Calculated properties

rhombohedral TaCaN$_2$ (space group #166)
functional: PET-MAD-S 1.6 (machine-learned potential)
cell volume (hexagonal axes): 145.4 Å³
number of atoms in the cell: 12

TaNi4 (space group I4/m)
functional: MACE-MPA-0 (machine-learned potential)
unit cell volume (10 atoms): 121.4 Å³

tetragonal Y$_2$Ba$_2$Ge$_2$O (space group #139)
functional: rMS-RPBEl
cell volume V (Z = 2): 393.7 Å³
volume per atom: 28.12 Å³

ZrCu2Ga (space group Fm-3m)
functional: r2SCAN meta-GGA
unit-cell volume (Z = 4): 236.1 Å³

B2 YMg (space group #221)
functional: MACE-MPA-0 (machine-learned potential)
unit cell volume: 55.18 Å³
number of atoms in the cell: 2

trigonal MgPb$_2$CaTe$_2$O$_{12}$ (space group #147)
functional: r2SCAN+rVV10
conventional cell volume: 231.1 Å³
number of atoms in the cell: 18

rhombohedral Al$_2$Ga$_3$Sb$_5$ (space group #160)
functional: r2SCAN meta-GGA
cell volume V (hexagonal axes): 873.1 Å³
number of formula units Z: 3

monoclinic ordered PSe$_{1.5}$S$_{0.5}$ (space group #8)
functional: r2SCAN+D3(BJ)
volume of the unit cell (24 atoms): 551.8 Å³